{"compound": "cubic GaMg3P", "space_group": "#221", "method": "PET-MAD-S 1.6 (machine-learned potential)", "volume of the unit cell (5 atoms) [Å³]": 113.4}
{"compound": "monoclinic TiSSe", "space_group": "#11", "method": "r2SCAN+rVV10", "volume of the conventional unit cell [Å³]": 124.9, "number of atoms in the cell": 6}
{"compound": "cubic MnRbN2", "space_group": "#227", "method": "r2SCAN", "unit cell volume [Å³]": 503.4, "number of atoms in the cell": 32, "volume per atom [Å³]": 15.73}
{"compound": "tetragonal GaCu2LaSi", "space_group": "#107", "method": "r2SCAN", "cell volume [Å³]": 177.1, "number of atoms in the cell": 10}
{"compound": "hexagonal AlZnLu", "space_group": "#186", "method": "r2SCAN", "volume of the conventional unit cell (6 atoms) [Å³]": 115.6, "volume per atom [Å³]": 19.27}
{"compound": "cubic AlIrVLi", "space_group": "#216", "method": "HSE06", "unit cell volume (Z = 4) [Å³]": 208.2, "volume per atom [Å³]": 13.01}
{"compound": "rhombohedral Zn2Li3", "space_group": "#166", "method": "PBE", "volume of the conventional unit cell (hexagonal axes, Z = 3) [Å³]": 227.1}
{"compound": "hexagonal MoW7Se16", "space_group": "#187", "method": "r2SCAN+rVV10", "cell volume V [Å³]": 497.3, "number of formula units Z": 1}
{"compound": "In4NSb3", "space_group": "Pmm2", "method": "r2SCAN", "unit cell volume [Å³]": 232.6, "number of atoms in the cell": 8}
{"compound": "cubic Al2CoFe", "space_group": "#225", "method": "r2SCAN", "cell volume V [Å³]": 181.8, "number of atoms in the cell": 16}
{"compound": "Pd3CuNi2In6", "space_group": "R-3", "method": "HSE06", "unit-cell volume (hexagonal axes, 36 atoms) [Å³]": 690.4}
{"compound": "NaCaAs", "space_group": "Pnma", "method": "r2SCAN+rVV10", "unit cell volume (Z = 4) [Å³]": 289.4}
{"compound": "Ru63Sn", "space_group": "Fmm2", "method": "r2SCAN", "unit-cell volume [Å³]": 3479, "number of atoms in the cell": 256}
{"compound": "LaCu2Zn", "space_group": "R-3m", "method": "r2SCAN", "unit cell volume (hexagonal axes, 12 atoms) [Å³]": 231.6}
{"compound": "monoclinic Sn2AuSr6", "space_group": "#14", "method": "r2SCAN", "unit cell volume [Å³]": 733.7, "number of formula units Z": 2}
{"compound": "trigonal W2S3Se", "space_group": "#156", "method": "GFN1-xTB (tight binding)", "cell volume V [Å³]": 104.6, "number of formula units Z": 1}
{"compound": "Ba2Au2Zn", "space_group": "Immm", "method": "r2SCAN", "volume of the unit cell (Z = 2) [Å³]": 298.1}
{"compound": "cubic Al2Ni", "space_group": "#225", "method": "HSE06", "unit cell volume (12 atoms) [Å³]": 179.0}
{"compound": "YAlN2", "space_group": "R-3m", "method": "PW91", "cell volume (hexagonal axes, 12 atoms) [Å³]": 139.9}
{"compound": "Na3PSe4", "space_group": "Pmn21", "method": "PET-MAD-S 1.6 (machine-learned potential)", "unit cell volume [Å³]": 476.8, "number of formula units Z": 2, "volume per atom [Å³]": 29.80}
{"compound": "monoclinic Be2Gd2O5", "space_group": "#9", "method": "PBE", "unit cell volume (36 atoms) [Å³]": 387.0, "volume per atom [Å³]": 10.75}
{"compound": "tetragonal Bi4Ra3O12", "space_group": "#123", "method": "PBEsol", "cell volume [Å³]": 320.5, "number of formula units Z": 1}
{"compound": "CrRu8", "space_group": "I4/mmm", "method": "GAM", "volume of the conventional unit cell (Z = 2) [Å³]": 243.6}
{"compound": "cubic InZnBa2", "space_group": "#225", "method": "LDA", "unit cell volume [Å³]": 529.2, "number of atoms in the cell": 16}